DFT results

Q: What does r2SCAN+rVV10 give for Br2 C1 Y2 (R-3m) (absolute temperature 600 K)?
A: The median phonon MFP for thermal transport is 17 nm, the median group velocity vg of the heat carriers is 2.6 km/s and the median lifetime of heat-carrying phonons is 5.4 ps.

Q: What does HSE06+SOC give for hole transport in Ba2 O6 Se1 Sr1 (Fm-3m)?
A: The thermoelectric power (TEP) at 900 K with doping of 1e+18 per cubic centimetre is 867 μV/K, the thermoelectric power (TEP) at 900 K with doping of 1e+19 per cubic centimetre is 669 μV/K, the thermoelectric power (TEP) at 900 K with doping of 1e+20 per cubic centimetre is 470 μV/K and the thermoelectric power (TEP) at 900 K with doping of 1e+21 per cubic centimetre is 272 μV/K.

Q: What does r²SCAN give for Cu1 Mn1 Ti6 (I4/mmm)?
A: The zz component of the Mn electric-field-gradient tensor in its principal axis system is -3.58 ×10²¹ V/m², the manganese electric field gradient (EFG) asymmetry parameter is 0.00, the Mn quadrupolar coupling magnitude is 28.5 MHz, the max. NQR freq. (Mn) is 8.56 MHz, the zz component of the Cu electric-field-gradient tensor in its principal axis system is -0.61 ×10²¹ V/m² and the copper electric field gradient (EFG) asymmetry parameter is 0.00.

Q: What does r²SCAN give for Ge1 Pt5 V1 (P4/mmm)?
A: The plasma frequency ωp is 3.76 eV, the square root of the mean-square Fermi velocity is 5.67 ×10⁵ m/s, the λ × ρ0 is 21.4 ×10⁻¹⁶ Ω m², the minimum plasma frequency is 2.75 eV, the maximum Drude plasma frequency is 4.17 eV and the ρ × λ (best axis) is 16.8 ×10⁻¹⁶ Ω m².

Q: What does r²SCAN give for Ag1 Cs2 Cu2 F7 (I4/mmm)?
A: The enthalpy of formation is -2.09 eV per atom.

Q: What does r²SCAN give for Cs2S2O8 (P21/c)?
A: The hole Fröhlich coupling constant is 35.7 and the average longitudinal optical (LO) phonon energy is 23 meV.

Q: What does r²SCAN give for Ca4 N4 Si1 (P2₁/c) (absolute temperature 300 K)?
A: The cubic-to-harmonic force ratio in percent at classical thermal displacements is 15, the Γ_4ph as a percentage of Γ_total for heat-carrying phonons is 7 and the percent of lattice heat conduction due to interband phonon tunneling is 16.

Q: What does r2SCAN+rVV10 give for Cl4 In1 Pb1 Rb1 (I4mm)?
A: The volume is 35.8 A^3/atom.

Q: What does r2SCAN+D3(BJ) give for O6 Pd2 Ra1 Sr1 (P3m1)?
A: The total (electronic + ionic) dielectric constant is 15.3.

Task: estimate the r2SCAN+rVV10 result for Eu1 I4 Sr1 (P2/m).
Answer: μ_Eu 6.93 μB

Q: What does r²SCAN give for the (0 0 1) face of perovskite ytterbium chromite (top layer 2 O, then O)?
A: The directionally averaged tensile surface stress is 1.6 N/m.

Q: What does HSE06 give for Au1 In1 P2 (C2/m)?
A: The theoretical band gap in the presence of spin-orbit coupling is 0.00 eV.

Q: What does r²SCAN give for Au5 Cu1 (C2/m)?
A: The reflectance (λ = 450 nm) is 47 %, the reflectance (λ = 550 nm) is 56 %, the reflectance (λ = 633 nm) is 75 % and the reflectance (λ = 650 nm) is 81 %.

Task: estimate the PBEsol result for Cd3Zn2Se2Te3 (R3m) (+2.25% shear strain between [1-100] and [0001]).
Answer: conduction-band effective mass 0.06 m_0

Task: estimate the mBEEF result for C4H16Cl6N2Pt (Immm) (-0.8% uniaxial strain along [100]) (remark: doubtful).
Answer: conduction-band effective mass 1.67 m_0

Task: estimate the phonons alone in PBEsol, at 300 K result for Hf3 N1 Zn1 (Cmcm).
Answer: electron mean free path at room temperature 3.4 nm

Task: estimate the r²SCAN result for sodalite-type Li₄Al₃Ge₃O₁₂Br (absolute temperature 600 K).
Answer: κL 3.4 W/m·K, lattice contribution to thermal conductivity in the isotopically pure limit 3.4 W/m·K, polycrystalline lattice thermal conductivity (100 nm grain size) 2.4 W/m·K, lattice component of thermal diffusivity 1.3 mm²/s, CV per unit volume 2.64 MJ/(m³ K) and Cv-weighted anharmonic phonon linewidth as % of frequency 3.7

Q: What does PBEsol give for Hf3 Rh2 Ru1 (P4/mmm) (P = 16 GPa)?
A: The volume is 15.6 A^3/atom.

Task: estimate the r²SCAN result for Mn6 Mo1 N8 Re1 (F-43m).
Answer: highest magnetic moment on any atom 3.55 μB, volume magnetization μ0M 0.00 T, magnitude of the spin polarization at the Fermi level 0.00 % and energy of the lowest non-ferromagnetic order relative to the ferromagnetic state -346 meV per magnetic atom

Q: What does r²SCAN give for ordered MgGa₄.₅Al₀.₅ (P4/mmm)?
A: The (ρλ)_max (worst transport axis) is 9.20 ×10⁻¹⁶ Ω m².

Q: What does r²SCAN give for the (1 1 1) face of B2 TiRh (Pm-3m) (top layer half a plane of Rh, then Ti)?
A: The directionally averaged tensile surface stress is 1.8 N/m.

Task: estimate the r²SCAN result for In2 Pt2 Zn1 (P-3m1).
Answer: volume 18.6 A^3/atom

Q: What does r²SCAN give for Co2 Pd1 V2 (P4/mbm)?
A: The Néel temperature TN is 94 K, the TMF is 160 K and the slowest spin-wave velocity vsw is 6.3 km/s.

Q: What does r2SCAN+U give for Ba2 Co1 La2 O12 Te2 (R-3) (absolute temperature 600 K)?
A: The frequency ω at which the normalized cumulative κL reaches 50% is 51 cm⁻¹ and the frequency ω at which the normalized cumulative κL reaches 90% is 168 cm⁻¹.

Q: What does r²SCAN give for Eu2 H6 Ni1 (I4/mmm)?
A: The unscreened Drude plasma energy is 2.91 eV, the lowest bare plasma energy over all polarisations is 1.37 eV, the lowest bulk plasmon energy is 1.86 eV, the transparency window width above the plasmon energy is 0.00 eV, the absorptance averaged over the solar spectrum in the opaque limit is 61 % and the T_vis of a 10 nm film is 79 %.

Q: What does r2SCAN+U give for lithium chromium pyrophosphate (LiCrP₂O₇) (P2₁)?
A: The C46 is -16.5 GPa.

Q: What does r²SCAN give for Al1 V8 (I4/mmm)?
A: The C11 is 199 GPa, the C12 is 115 GPa, the C13 is 102 GPa, the C33 is 229 GPa, the C44 is 58.5 GPa and the C66 is 52.7 GPa.

Q: What does r2SCAN+rVV10 give for H1 I1 Rb2 (R-3m)?
A: The energy above the ground-state hull is 45 meV per atom, the cohesive energy is 2.31 eV per atom, the density is 3.33 g/cc and the SOC-corrected formation energy is -0.943 eV per atom.

Experiment gives Lu2O3 (Ia-3) a static permittivity of 12.9 (293 K, at 0.5 to 1.5 MHz).
Task: estimate the r²SCAN result for monoclinic lutetium oxide.
Answer: total (electronic + ionic) dielectric constant 19.9

Task: estimate the HSE06 result for CaMn7O12 (Im-3).
Answer: theoretical spin-resolved band gap (one channel) 4.72 eV

Q: What does r²SCAN give for Ga1 Ir1 Zn2 (P6₃/mmc) (remark: metallic, and in good metals electrons carry most of the heat)?
A: The Pugh's ratio B/G is 3.21, the P-wave velocity VP is 4.38 km/s, the speed of sound (transverse waves) is 2.06 km/s, the Debye velocity is 2.32 km/s, the T_Debye is 277 K and the κph,min is 0.77 W/m·K.

Q: What does r2SCAN+rVV10 give for As1 Te2 Zr2 (R-3m)?
A: The DOS at EF with SOC is 0.35 per eV per atom.